| formula | space group | functional | remark | result |
|---|---|---|---|---|
| BaPd₂In | Pmmn | LDA | - | conventional cell volume (8 atoms) 192.6 Å³ |
| Ba2Ga3Si | Amm2 | PBEsol | - | conventional cell volume (12 atoms) 322.5 Å³ |
| ErOs₃B₂ | P6/mmm | r²SCAN | - | conventional cell volume (Z = 1) 79.20 Å³ |
| Cu₂InAlSe₂S₂ | P1 | r²SCAN+rVV10 | - | conventional cell volume (8 atoms) 168.4 Å³ |
| WMoGe₂Si₂ | P4mm | PET-OMat-S (machine-learned potential) | - | conventional cell volume 86.94 Å³; number of formula units Z 1; volume per atom 14.49 Å³ |
| Ba₅OSe₄ | Immm | MACE-MPA-0 (machine-learned potential) | - | conventional cell volume (Z = 2) 683.4 Å³ |
| Ca₄Mg₃H₁₄ | P-62m | r²SCAN | - | conventional cell volume (21 atoms) 228.9 Å³; volume per atom 10.90 Å³ |
| TiZr₂ | I4/mmm | PBEsol | doubtful: it relaxed to a cell whose proportions differ from the given one's by over 8% | conventional cell volume 122.5 Å³; number of atoms in the cell 6; volume per atom 20.42 Å³ |
| CuMgSe₂ | P-6m2 | PBE+D3(BJ) | - | conventional cell volume (12 atoms) 272.2 Å³ |
| CaMg₃Si₂ | Pn-3m | PBEsol | - | conventional cell volume (12 atoms) 281.9 Å³ |
| ScAlTiO5 | C2/c | r²SCAN | - | conventional cell volume (64 atoms) 771.2 Å³ |
| Ba2YInO5 | Cmc21 | r²SCAN | - | conventional cell volume 599.0 Å³; number of atoms in the cell 36; volume per atom 16.64 Å³ |